## AgGaSr2 in P4/mmm, tetragonal
r2SCAN results
interband ε2 (0.5 eV): 69
interband ε2 (0.75 eV): 30
interband ε2 (1 eV): 19
interband ε2 (1.25 eV): 11
interband ε2 (1.5 eV): 8.6
interband ε2 (2 eV): 11

## CaRu2O6 in P-31m, (10-11) surface, ending in O over O and Ru, from the bulk band edges
HSE06 results
surface ionization energy: 7.21 eV

## non-crystalline Si2N2O, Cu in an interstitial position (Cu_{i}), mean value for the sites sampled
HSE06 results
remark: this method failed its lab check in oxides; a learned potential made the glass
effective correlation energy U (charge +1): 2.85 eV
effective correlation energy U (charge 0): -0.37 eV

## Mn2O6SbV in P21/c, monoclinic
r²SCAN+U results
bulk modulus: 187 GPa

## IrPt2Zr in P4/mmm, tetragonal
r2SCAN results
remark: metallic, and in good metals electrons carry most of the heat
bulk over shear modulus: 2.04
longitudinal sound speed: 4.93 km/s
transverse sound speed: 2.69 km/s
mean sound speed: 3.00 km/s
Debye temperature: 354 K
minimum lattice thermal conductivity: 0.91 W/(m K)

## AsSbSe3 in R3m, rhombohedral
r²SCAN+rVV10 results
volume: 25.1 Å³/atom

## CoTe6Ti3 in R-3, rhombohedral
r2SCAN results
formation energy: -0.69 eV/atom

## ScPO4·2H2O in P21/c, monoclinic
r²SCAN with spin–orbit coupling results
valence spin splitting: 0.00 meV
valence spin splitting coefficient α: 0.00 eV Å
conduction spin splitting: 0.00 meV
conduction spin splitting coefficient α: 0.00 eV Å

## AsNiO3 (0001) surface in P-31m, trigonal
HSE06, as a correction to r²SCAN+U+rVV10 results
surface ionisation energy by HSE06: 5.74 eV
surface electron affinity by HSE06 at the most stable face: 2.29 eV

## AsAuRb2 in Cmcm, orthorhombic
HSE06 results
theoretical band gap: 1.55 eV

## Fe5Ni4 in I4/mmm
r2SCAN results
density: 8.41 g/cm³
energy above competing phases: 43 meV/atom
cohesive energy: 4.70 eV/atom
states at Fermi level: 0.44 per eV per atom

## InMg2SnSr in I4mm, tetragonal, under +3.6% shear between [110] and [001]
r2SCAN results
lowest optical phonon at the zone centre (negative if imaginary): 72.98 cm⁻¹